Crystal, Space group, Method, Remark, Result
Cs2InBr5, "P4/mmm, no. 123", hybrid DFT (HSE06), -, unit cell volume 342.5 Å³; number of atoms in the cell 8
BaMgTe2, "R-3m, no. 166", r2SCAN+rVV10, -, "unit cell volume (hexagonal axes, 12 atoms) 406.7 Å³"
Ag4SbBi, F-43m, hybrid DFT (HSE06), -, unit cell volume 513.4 Å³; number of atoms in the cell 24
LuCdAl, Imma, DFT (r2SCAN), -, unit cell volume (12 atoms) 250.9 Å³; volume per atom 20.91 Å³
Zr6N, "P-31m, no. 162", PET-OMat-S (machine-learned potential), -, unit cell volume 144.6 Å³; number of formula units Z 1
Ba3Sr3Zn2CdGe3, "Imm2, no. 44", r2SCAN50+SOC, -, unit cell volume (24 atoms) 762.3 Å³; volume per atom 31.76 Å³
GaAl5N3P3, "P3m1, no. 156", DFT (PBEsol), -, unit cell volume 178.9 Å³; number of atoms in the cell 12
Mg3Au2In, "P4/mmm, no. 123", DFT (r2SCAN), -, unit cell volume 116.0 Å³; number of atoms in the cell 6
La3ScS4, "Pm-3m, no. 221", DFT (PBEsol), -, unit cell volume (Z = 1) 184.5 Å³
Zr2TiAuN, "P4/mmm, no. 123", DFT (r2SCAN), -, unit cell volume (5 atoms) 82.10 Å³
GaB3N3As, "Cm, no. 8", PET-MAD-S 1.6+D3(BJ) (machine-learned potential), -, unit cell volume 194.5 Å³; number of atoms in the cell 16
GaAlN2, "P3m1, no. 156", DFT (LDA), -, unit cell volume 85.58 Å³; number of formula units Z 2
MgPb3S4, "C2/m, no. 12", PET-OMAD-S (machine-learned potential), -, unit cell volume 378.4 Å³; number of atoms in the cell 16; volume per atom 23.65 Å³
NiCo2SnO6, "R3, no. 146", r2SCAN+U+rVV10, -, "unit cell volume (hexagonal axes, Z = 3) 291.0 Å³; volume per atom 9.700 Å³"
Fe2Pt3Mn3, "P4mm, no. 99", DFT (PBEsol), doubtful, unit cell volume 100.6 Å³; number of formula units Z 1; volume per atom 12.58 Å³
Mn2GeSi4O12, P1, r2SCAN+U+rVV10, -, unit cell volume 225.3 Å³; number of atoms in the cell 19